First-principles data

compound; space group; functional; result; observed
Hf3Fe2Co; P4/mmm; r2SCAN + spin-orbit coupling; "magnetic anisotropy constant 1.58 MJ/m³; magnetic anisotropy energy 0.31 meV per magnetic atom"; -
tetragonal FeBaGe3; I4mm; r2SCAN + spin-orbit coupling; "magnetic anisotropy constant -1.08 MJ/m³; magnetic anisotropy energy -0.72 meV per magnetic atom"; -
orthorhombic Pt4CoFe3; Pmma; r2SCAN + spin-orbit coupling; "magnetic anisotropy constant 0.85 MJ/m³; magnetic anisotropy energy 0.15 meV per magnetic atom; magnetic anisotropy field 1.5 T; magnetic hardness parameter 0.75; bound on the energy product 381 kJ/m³; spin magnetisation 1.38 T"; -
WCrRhIr; Pmmm; r2SCAN + spin-orbit coupling; "magnetic anisotropy constant 1.02 MJ/m³; magnetic anisotropy energy 0.36 meV per magnetic atom"; -
cubic AlIrFeMn; F-43m; r2SCAN + spin-orbit coupling; "magnetic anisotropy constant -3.01 MJ/m³; magnetic anisotropy energy -0.49 meV per magnetic atom"; -
Th2Fe17; R-3m; r2SCAN + spin-orbit coupling; "magnetic anisotropy constant 6.90 MJ/m³; magnetic anisotropy energy 0.68 meV per magnetic atom; magnetic anisotropy field 9.4 T; magnetic hardness parameter 1.59; bound on the energy product 678 kJ/m³; spin magnetisation 1.85 T"; saturation moment per atom 1.57 μB (Th2Zn17 type, 0 K)
tetragonal InCo5Ti4; P4/mmm; r2SCAN + spin-orbit coupling; "magnetic anisotropy constant -0.23 MJ/m³; magnetic anisotropy energy -0.039 meV per magnetic atom; spin magnetisation 0.36 T"; -
cubic MnLiNa2H6; Fm-3m; r2SCAN + spin-orbit coupling; "magnetic anisotropy constant -0.70 MJ/m³; magnetic anisotropy energy -0.41 meV per magnetic atom"; -
hexagonal MnHf6Te2; P-62m; r2SCAN + spin-orbit coupling; "magnetic anisotropy constant -2.45 MJ/m³; magnetic anisotropy energy -2.8 meV per magnetic atom; spin magnetisation 0.12 T"; -
Mg4MnAu5; P4/mmm; r2SCAN + spin-orbit coupling; "magnetic anisotropy constant -1.91 MJ/m³; magnetic anisotropy energy -2.1 meV per magnetic atom"; -
orthorhombic FeMn; Pmma; r2SCAN + spin-orbit coupling; "magnetic anisotropy constant 0.98 MJ/m³; magnetic anisotropy energy 0.082 meV per magnetic atom"; -
tetragonal RuMn2Cr; P4/mmm; r2SCAN + spin-orbit coupling; "magnetic anisotropy constant 0.37 MJ/m³; magnetic anisotropy energy 0.043 meV per magnetic atom; magnetic anisotropy field 1.1 T; magnetic hardness parameter 0.79; bound on the energy product 149 kJ/m³; spin magnetisation 0.87 T"; -
rhombohedral MnBi6Se10; R-3m; r2SCAN + spin-orbit coupling; "magnetic anisotropy constant -0.050 MJ/m³; magnetic anisotropy energy -0.15 meV per magnetic atom; spin magnetisation 0.12 T"; -
tetragonal Pt3MnBa2Sb4; P-4m2; r2SCAN + spin-orbit coupling; "magnetic anisotropy constant 0.075 MJ/m³; magnetic anisotropy energy 0.11 meV per magnetic atom; spin magnetisation 0.20 T"; -
cubic Pd3Mn; Fm-3m; r2SCAN + spin-orbit coupling; "magnetic anisotropy constant 0.53 MJ/m³; magnetic anisotropy energy 0.20 meV per magnetic atom"; -
tetragonal Pt12Pd3Ni; P4/mmm; r2SCAN + spin-orbit coupling; "magnetic anisotropy constant -0.41 MJ/m³; magnetic anisotropy energy -0.61 meV per magnetic atom; spin magnetisation 0.22 T"; -
Al2AmS4; Cccm; r2SCAN + spin-orbit coupling; "magnetic anisotropy constant 5.20 MJ/m³; magnetic anisotropy energy 5.2 meV per magnetic atom"; -